DFT results

At the r²SCAN+rVV10 level, K3La2AsS2 (space group R-3m) shows a magnetic moment of 0.00 μB/formula unit.

According to r²SCAN+rVV10, Na₂GeTe₃ (space group Cmc2₁, no. 36) has a total moment μ_tot of 0.00 μB per formula unit.

According to r²SCAN+rVV10, ScSCl (space group Pmmn, no. 59) has a total magnetic moment per formula unit of 0.00 μB.

At the r²SCAN level, Ni₅Ga₂N (space group Cmmm, no. 65) shows a magnetic moment of 0.00 μB/formula unit.

At the B3LYP level, Ni2ZrAl (space group Fm-3m) shows a magnetic moment of 0.00 μB per formula unit.

At the r²SCAN+rVV10 level, Sn3Ge (space group P-4m2) shows a total spin moment per formula unit of 0.00 μB.

At the r²SCAN level, Hf₅CuAu₃ (space group I4mm, no. 107) (remark: the magnetic order is undecided) shows a magnetic moment per formula unit of 0.00 μB.

At the HISS level, Fe3AlGe2 (space group Cmmm) (remark: another spin order may be lower) shows a total moment μ_tot of 7.50 μB per formula unit.

At the r²SCAN level, Hf3Ta2Ir3 (space group P4mm) shows a magnetic moment of 0.00 μB/formula unit.

At the HSEsol level, EuO (space group Fm-3m) shows a total spin moment of 7.0 μB/formula unit.

According to r²SCAN, NaZn2BeGaSe5 (space group P212121) has a magnetic moment per formula unit of 0.00 μB.

At the r²SCAN level, Ag₂MgSn₃Se₄S₄ (space group C2/m, no. 12) shows a net moment of 0.00 μB/formula unit.